Calculated properties

According to r²SCAN, GeMgO₆Sc₂ [P2₁/c] has a volume of the conventional unit cell (Z = 2) of 199.4 Å³ and a volume per atom of 9.970 Å³.
At the r²SCAN+rVV10 level, silver zinc tin sulfide (Ag₂ZnSnS₄) [I4̄2m] shows a volume of the conventional unit cell of 361.0 Å³, a number of formula units Z of 2 and a volume per atom of 22.56 Å³.
At the r²SCAN level, lithium neodymium thulium selenide (Li₂NdTmSe₄) [P2/m] shows a volume of the conventional unit cell of 189.7 Å³, a number of atoms in the cell of 8 and a volume per atom of 23.71 Å³.
At the r²SCAN level, intermetallic Mn₈Ru [I4/mmm] shows a volume of the conventional unit cell (18 atoms) of 250.0 Å³.
According to r²SCAN, In₆NP₅ [Pmm2] has a volume of the conventional unit cell of 285.5 Å³ and a number of formula units Z of 1.
At the SevenNet-l3i5 (machine-learned potential) level, sodium lanthanum zirconium oxide (NaLaZr₂O₆) [I4̄2m] shows a volume of the conventional unit cell (Z = 2) of 279.7 Å³ and a volume per atom of 13.99 Å³.
According to LDA, Cd2HgS3 [I-4m2] has a volume of the conventional unit cell (Z = 2) of 288.7 Å³.
According to GGA-PBE, bismuth tantalate (BiTaO₄) [Cmmm] has a volume of the conventional unit cell (Z = 2) of 174.5 Å³.